We ran WC on half-Heusler YNiSb and found that its unit-cell volume is 247.3 Å³ and its number of atoms in the cell is 12.
We ran DFT-r2SCAN on As1 Bi1 Ca1 Mg2 (space group P3m1, trigonal) and found that its unit-cell volume (Z = 1) is 132.8 Å³.
We ran PET-OMat-S (machine-learned potential) on Hg1 Pb1 Se1 Te1 (space group P3m1, trigonal) and found that its unit-cell volume (Z = 1) is 157.1 Å³.
When Ge1 Na2 Se3 (space group C2/m, monoclinic) is calculated with DFT-r2SCAN, the unit-cell volume (24 atoms) is 685.2 Å³ and the volume per atom is 28.55 Å³.
When Al3 Bi3 Cd2 Se3 Zn1 (space group Cm, monoclinic) is calculated with r²SCAN+D3(BJ)-ATM, the unit-cell volume is 695.7 Å³ and the number of atoms in the cell is 24.
When yttrium monochloride (space group R-3m, rhombohedral) is calculated with PBE+D3(BJ), the unit-cell volume (hexagonal axes) is 328.5 Å³ and the number of atoms in the cell is 12.
We ran DFT-PBEsol on Al4 Ni3 (space group C2/m, monoclinic) and found that its unit-cell volume is 196.1 Å³ and its number of atoms in the cell is 14.
We ran r²SCAN+rVV10 on Li1 Mg1 Sb1 (space group P4₂/mmc, tetragonal) and found that its unit-cell volume is 288.6 Å³ and its number of formula units Z is 4.
When Ag8 Al1 Ga3 (space group Cm, monoclinic) is calculated with PET-MAD-S 1.6 (machine-learned potential), the unit-cell volume is 405.4 Å³, the number of atoms in the cell is 24 and the volume per atom is 16.89 Å³.
When Li1 O2 Ta1 (space group P-6m2, hexagonal) is calculated with DFT-r2SCAN, the unit-cell volume (Z = 4) is 161.1 Å³ and the volume per atom is 10.07 Å³.
When Ag5 Sn1 (space group P-62m, hexagonal) is calculated with DFT-PBEsol, the unit-cell volume (Z = 1) is 105.5 Å³.
When lithium zirconium oxide (space group Cmmm, orthorhombic) is calculated with DFT-r2SCAN, the unit-cell volume (Z = 2) is 128.9 Å³.
When Ba2NbMo3P4 (space group P42/mcm) is calculated with DFT-PBE, the unit-cell volume (20 atoms) is 425.8 Å³.
We ran SevenNet-l3i5+D3(BJ) (machine-learned potential) on Cd1 Hg4 S2 Se3 (space group I-4m2, tetragonal) and found that its unit-cell volume (20 atoms) is 560.0 Å³.
We ran DFT-r2SCAN on YSiB2 (space group Pbam) and found that its unit-cell volume (16 atoms) is 227.0 Å³ and its volume per atom is 14.19 Å³.
When Y4RuNi (space group I422) is calculated with DFT-PBEsol, the unit-cell volume is 277.4 Å³, the number of atoms in the cell is 12 and the volume per atom is 23.12 Å³.
When Pb4 S1 Se2 Te1 (space group Pm, monoclinic) is calculated with r²SCAN+rVV10, the unit-cell volume is 241.6 Å³, the number of formula units Z is 1 and the volume per atom is 30.21 Å³.
When Sr3MnTiO7 (space group Cmcm) is calculated with r²SCAN+U, the unit-cell volume is 598.6 Å³ and the number of atoms in the cell is 48.
We ran rVV10 on C₁₂H₁₂N₂Te₂ (space group P-1, triclinic) and found that its unit-cell volume is 315.4 Å³ and its number of atoms in the cell is 28.
We ran DFT-r2SCAN on GaZrSe (space group P4/nmm) and found that its unit-cell volume is 116.4 Å³ and its number of formula units Z is 2.
When La1 Sb1 Te3 (space group P4/nmm, tetragonal) is calculated with r²SCAN+rVV10, the unit-cell volume (10 atoms) is 329.2 Å³ and the volume per atom is 32.92 Å³.
We ran PBE+D4 on Al2 P1 Sb1 (space group Pmn2₁, orthorhombic) and found that its unit-cell volume is 194.3 Å³, its number of formula units Z is 2 and its volume per atom is 24.29 Å³.
We ran HSE06+D3 on Mo2 Se1 Te3 (space group P3m1, trigonal) and found that its unit-cell volume (6 atoms) is 130.9 Å³.
We ran DFT-r2SCAN on Ag2 Au1 Sn4 (space group C2/m, monoclinic) and found that its unit-cell volume (Z = 2) is 328.2 Å³.
When Co3 P1 Rh1 (space group Pm-3m, cubic) is calculated with DFT-r2SCAN, the unit-cell volume is 68.21 Å³, the number of atoms in the cell is 5 and the volume per atom is 13.64 Å³.
When pyrite-type rhodium diselenide (space group Pa-3, cubic) is calculated with DFT-r2SCAN, the unit-cell volume (12 atoms) is 221.4 Å³.
We ran DFT (LDA) on Hg1 Mg1 Te2 (space group Aem2, orthorhombic) and found that its unit-cell volume is 1064 Å³ and its number of formula units Z is 8.
When alpha-TeO2 (space group P41212) is calculated with MACE-MPA-0 (machine-learned potential), the unit-cell volume (12 atoms) is 193.3 Å³ and the volume per atom is 16.11 Å³.
We ran r²SCAN+rVV10 on Ag1 Cs2 F6 Y1 (space group Fm-3m, cubic) and found that its unit-cell volume (40 atoms) is 768.4 Å³.
When phi-AgIn2 (space group I4/mcm) is calculated with PET-MAD-S 1.6 (machine-learned potential), the unit-cell volume (Z = 4) is 270.2 Å³.
When Hf2 S1 Se5 Sn1 (space group P3m1, trigonal) is calculated with r²SCAN+D3(BJ), the unit-cell volume is 225.3 Å³ and the number of atoms in the cell is 9.
We ran DFT-r2SCAN on Ca(N3)Cl (space group P21/m) and found that its unit-cell volume is 152.1 Å³ and its number of formula units Z is 2.